First-principles data

crystal, symmetry, case, theory, remark, result
cubic IrRhZnIn, #215, -, PBEsol+DMFT, "doubtful: the k-mesh, or the interpolation on it, may be too coarse", electronic specific heat coefficient 3.748 mJ/(mol K²)
a-In29.2Ga10.8O60, -, -, r2SCAN+rVV10, a learned potential made the glass, lattice vibrational entropy at room temperature 2.63 k_B per atom; zero-point energy 62.7 meV per atom
HfNbN2, P-3m1, -, PBEsol+DMFT, -, electronic specific heat coefficient 3.004 mJ/(mol K²)
tetragonal ScMn4Si2, #136, -, DFT-r2SCAN, -, energy above the convex hull 34 meV per atom; E_coh 4.17 eV per atom; total density of states (TDOS) at E_F 0.60 per eV per atom; bare Sommerfeld coefficient 9.80 mJ/(mol K²); density 5.22 g cm⁻³
CsCl-type cobalt aluminide (CoAl), -, "double counting: fixed, bands: r2scan, kelvin: 600", r2SCAN+DMFT at 600 K with a fixed double counting, -, magnetic-ion contribution to the states at the poorer edge of the DMFT gap (0 if there is no gap or a wide band sets it) 0.00 %; electronic heat capacity coefficient by DMFT 1.8 mJ/(mol K²)
amorphous Ge46As11Se31S12, -, -, r2SCAN+rVV10, a learned potential made the glass, lattice vibrational entropy at room temperature 4.49 k_B per atom; zero-point energy 29.8 meV per atom
tetragonal SrRuFeGe2, #119, -, PBEsol+DMFT, -, electronic specific heat coefficient 56.70 mJ/(mol K²)
hexagonal Sc6MnSn2, #189, -, DFT-r2SCAN, -, energy above the convex hull 16 meV per atom; E_coh 4.23 eV per atom; total density of states (TDOS) at E_F 0.69 per eV per atom; bare Sommerfeld coefficient 14.76 mJ/(mol K²); density 4.51 g cm⁻³; heat of formation with spin-orbit effects included -0.459 eV per atom
tetragonal Sr2RuPt3Ge4, #115, -, DFT-r2SCAN, -, energy above the convex hull 0.0 meV per atom; E_coh 5.04 eV per atom; total density of states (TDOS) at E_F 0.40 per eV per atom; bare Sommerfeld coefficient 9.4 mJ/(mol K²); density 9.92 g cm⁻³; heat of formation with spin-orbit effects included -0.779 eV per atom
Ta3Re2B2, Cmmm, -, "r2SCAN, harmonic, at constant volume", -, "C_v (r2SCAN, harmonic, T = 298 K) 144.2 J/(mol K)"
tetragonal LaTi2InC, #123, -, PBEsol+DMFT, -, electronic specific heat coefficient 23.065 mJ/(mol K²)
orthorhombic Am3AsSe2, #71, -, r2SCAN+rVV10, -, energy above the convex hull 0.0 meV per atom; E_coh 4.62 eV per atom; total density of states (TDOS) at E_F 0.64 per eV per atom; bare Sommerfeld coefficient 9.06 mJ/(mol K²); density 10 g cm⁻³; heat of formation with spin-orbit effects included -1.888 eV per atom